Simulation summary

With PBEsol, we obtain for CuKF2 (I-42d, #122) a unit cell volume (16 atoms) of 245.7 Å³.

Calculations on Cs3SbTe3 (R3m, #160) with r2SCAN yield a unit cell volume (hexagonal axes) of 1020 Å³ and a number of formula units Z of 3.

Calculations on BiInO3 (R3c) with r2SCANh yield a unit cell volume (hexagonal axes, Z = 6) of 433.2 Å³ and a volume per atom of 14.44 Å³.

Calculations on VNbN2 (P3m1, #156) with PET-MAD-S 1.6 (machine-learned potential) yield a unit cell volume of 47.27 Å³ and a number of formula units Z of 1.

Calculations on Rb5AgO5C (Pmm2, #25) with r2SCAN+rVV10 yield a unit cell volume (12 atoms) of 286.6 Å³.

Calculations on RuB (P-6m2) with r2SCAN yield a unit cell volume (2 atoms) of 20.10 Å³.

With AM05, we obtain for GaInB2N4 (Amm2, #38) a unit cell volume of 146.9 Å³ and a number of atoms in the cell of 16.

Calculations on HgBaGeSe4 (Ama2, #40) with r2SCAN+rVV10 yield a unit cell volume of 836.6 Å³ and a number of formula units Z of 4.